Task: estimate the r²SCAN+U and HSE06 result for Nd3FeO6 (space group Cmc21).
Answer: strongest IR peak position 303 cm⁻¹, intensity of the strongest infrared line 1122 km/mol, sum of IR intensities 8001 km/mol and frequency of the highest polar LO mode 657 cm⁻¹

Task: estimate the DFT-r2SCAN result for Sr2BiSbO6 (space group C2/m).
Answer: strongest IR peak position 518 cm⁻¹, intensity of the strongest infrared line 1580 km/mol, sum of IR intensities 9912 km/mol and frequency of the highest polar LO mode 672 cm⁻¹

Task: estimate the DFT-r2SCAN result for orthorhombic Ca2PdO4 (space group Pbam).
Answer: strongest IR peak position 418 cm⁻¹, intensity of the strongest infrared line 977 km/mol, sum of IR intensities 4560 km/mol and frequency of the highest polar LO mode 625 cm⁻¹

Task: estimate the DFT-r2SCAN result for Al5As3S3 (space group Pmm2).
Answer: strongest IR peak position 373 cm⁻¹, intensity of the strongest infrared line 1043 km/mol, sum of IR intensities 4837 km/mol and frequency of the highest polar LO mode 551 cm⁻¹

Q: What does DFT-r2SCAN give for MgSeO3·2H2O (space group P21/c)?
A: The strongest IR peak position is 3389 cm⁻¹, the intensity of the strongest infrared line is 1483 km/mol, the sum of IR intensities is 9233 km/mol and the frequency of the highest polar LO mode is 3620 cm⁻¹.

Q: What does DFT-r2SCAN give for tetragonal Na3PaF8 (space group I4/mmm)?
A: The strongest IR peak position is 398 cm⁻¹, the intensity of the strongest infrared line is 903 km/mol, the sum of IR intensities is 2636 km/mol and the frequency of the highest polar LO mode is 516 cm⁻¹.

Task: estimate the r²SCAN+U and HSE06 result for monoclinic FeInAlF6 (space group C2).
Answer: strongest IR peak position 555 cm⁻¹, intensity of the strongest infrared line 523 km/mol, sum of IR intensities 2672 km/mol and frequency of the highest polar LO mode 644 cm⁻¹

Q: What does r²SCAN+U and HSE06 give for monoclinic FeAlCrO4 (space group C2/c)?
A: The strongest IR peak position is 427 cm⁻¹, the intensity of the strongest infrared line is 885 km/mol, the sum of IR intensities is 5458 km/mol and the frequency of the highest polar LO mode is 766 cm⁻¹.

Q: What does DFT-r2SCAN give for brannerite-type ZnV2O6?
A: The strongest IR peak position is 523 cm⁻¹, the intensity of the strongest infrared line is 4578 km/mol, the sum of IR intensities is 11146 km/mol and the frequency of the highest polar LO mode is 987 cm⁻¹.

Task: estimate the DFT-r2SCAN result for monoclinic RbLiMoO4 (space group Cc).
Answer: strongest IR peak position 840 cm⁻¹, intensity of the strongest infrared line 700 km/mol, sum of IR intensities 3489 km/mol and frequency of the highest polar LO mode 934 cm⁻¹

Task: estimate the r²SCAN+U and HSE06 result for CaNiP2O7 (space group P-1).
Answer: strongest IR peak position 1041 cm⁻¹, intensity of the strongest infrared line 1467 km/mol, sum of IR intensities 7404 km/mol and frequency of the highest polar LO mode 1253 cm⁻¹

Q: What does r²SCAN+U and HSE06 give for orthorhombic MnFe(PO4)2 (space group Pmc21)?
A: The strongest IR peak position is 896 cm⁻¹, the intensity of the strongest infrared line is 1802 km/mol, the sum of IR intensities is 11964 km/mol and the frequency of the highest polar LO mode is 1227 cm⁻¹.

Task: estimate the DFT-r2SCAN result for SrSnO3 (space group R-3).
Answer: strongest IR peak position 423 cm⁻¹, intensity of the strongest infrared line 1124 km/mol, sum of IR intensities 3123 km/mol and frequency of the highest polar LO mode 624 cm⁻¹

Task: estimate the r²SCAN and HSE06 result for CuV2O6 (space group C2/c).
Answer: strongest IR peak position 649 cm⁻¹, intensity of the strongest infrared line 4895 km/mol, sum of IR intensities 10870 km/mol and frequency of the highest polar LO mode 1033 cm⁻¹

Q: What does DFT-r2SCAN give for orthorhombic SrNb2O4 (space group Pbcm)?
A: The strongest IR peak position is 633 cm⁻¹, the intensity of the strongest infrared line is 644 km/mol, the sum of IR intensities is 2927 km/mol and the frequency of the highest polar LO mode is 702 cm⁻¹.

Task: estimate the DFT-r2SCAN result for tetragonal Cu2BeSiS4 (space group I-42m).
Answer: strongest IR peak position 445 cm⁻¹, intensity of the strongest infrared line 2155 km/mol, sum of IR intensities 3197 km/mol and frequency of the highest polar LO mode 605 cm⁻¹